DFT results

- scheelite-type YAsO4 in I41/a, (001) surface: r²SCAN VBM depth below vacuum 7.7 eV
- Sr2SmSbO6 in P21/c, (010) surface, ending in O over O and SrO, from the bulk band edges: HSE (remark: 4f levels left out) VBM depth below vacuum 7.2 eV
- Ta2BaO6 (0 0 1) surface in Pmma, #51, 2 O termination above Ta2O2, from the bulk band edges: r²SCAN VBM depth below vacuum 6.7 eV
- In2Ba3O5Cl2 (0 0 1) surface in I4/mmm, #139, Cl termination above Ba, from the bulk band edges: r²SCAN VBM depth below vacuum 5.6 eV